First-principles data

compound; symmetry; system; functional; remark; result
hexagonal Eu-Mg-Cd compound EuMgCd; P6̄2m, #189; -; DFT (r2SCAN); -; "worst-axis ρ0λ 26.0 ×10⁻¹⁶ Ω m²; current spin polarization -28 %"
orthorhombic silver indium selenide(010) slab; -; 4.3 Å slab; DFT (r2SCAN); -; surface ionisation energy 5.79 eV
monoclinic zinc chromium sulfide Zn₂CrS₄; Cm, #8; -; r2SCAN+rVV10; the magnetic order is undecided; "site magnetic moment (max.) 2.54 μ_B; net magnetization 0.20 T; magnitude of the spin polarisation of the Fermi-level density of states 59 %; ferromagnetic stabilization energy relative to the lowest competing magnetic order 0.0 meV per magnetic atom"
WTeO6; R-3; -; DFT (PBEsol); -; "lowest optical-branch frequency at the BZ center (negative for an imaginary mode) 180.1 cm^-1; mean high-frequency relative permittivity 6.032; directionally averaged long-wavelength refractive index 2.456; optical birefringence (extraordinary minus ordinary) 0.073"